Within SevenNet-0 (machine-learned potential), ScCu₂AlO₄ (space group P312, trigonal) is found to have a unit cell volume (Z = 3) of 279.0 Å³.

Within HSE06+D3, Bi₃B₅O₁₂ (space group Pnma, orthorhombic) is found to have a unit cell volume of 923.2 Å³ and a number of atoms in the cell of 80.

Within HSE06 hybrid DFT, Pt₃B₂ (space group R3̄c, rhombohedral) is found to have a unit cell volume (hexagonal axes) of 364.5 Å³ and a number of formula units Z of 6.

RbThZrP₃ (space group P2₁/m, monoclinic) was studied in HSEsol, where its unit cell volume equals 306.5 Å³, its number of atoms in the cell equals 12 and its volume per atom equals 25.54 Å³.

CuSn (space group P6/mmm) was studied in HSE03, where its unit cell volume equals 117.4 Å³ and its number of atoms in the cell equals 6.

CdHg₃Te₄ (space group I4̄2m, tetragonal) was studied in BEEF-vdW, where its unit cell volume equals 608.9 Å³ and its number of formula units Z equals 2.

Within PBEsol+D3(BJ), MgCd2Zn3O6 (space group P3m1) is found to have a unit cell volume of 154.5 Å³ and a number of atoms in the cell of 12.

Lu₄SnC₂P (space group P6̄m2, hexagonal) was studied in BEEF-vdW, where its unit cell volume equals 157.8 Å³, its number of atoms in the cell equals 8 and its volume per atom equals 19.72 Å³.

C12H14Cl2N2O8 (space group P-1) was studied in r²SCAN+rVV10, where its unit cell volume equals 371.3 Å³, its number of formula units Z equals 1 and its volume per atom equals 9.770 Å³.

Within r2SCAN meta-GGA, ZrTiNb₄Si₁₂ (space group P2, monoclinic) is found to have a unit cell volume (18 atoms) of 265.9 Å³.

HfGeO4 (space group P21/m) was studied in GGA-PBE, where its unit cell volume equals 140.9 Å³ and its number of formula units Z equals 2.

Within GGA-PBEsol, Hf₃MoSi₂ (space group Cmmm, orthorhombic) is found to have a unit cell volume of 204.6 Å³ and a number of formula units Z of 2.

PtSe (space group P4₂/mmc, tetragonal) was studied in GGA-PBEsol, where its unit cell volume (Z = 2) equals 85.17 Å³.

Within MACE-MPA-0 (machine-learned potential), RbK₂NaBr₄ (space group P2/m, monoclinic) is found to have a unit cell volume of 292.1 Å³ and a number of formula units Z of 1.

Within HSE06 hybrid DFT, Cu3Al3SiSe8 (space group P-4) is found to have a unit cell volume of 338.6 Å³, a number of atoms in the cell of 15 and a volume per atom of 22.57 Å³.

La₃YFe₄O₁₂ (space group Im3̄m, cubic) was studied in GGA-PBEsol, where its unit cell volume (40 atoms) equals 436.9 Å³.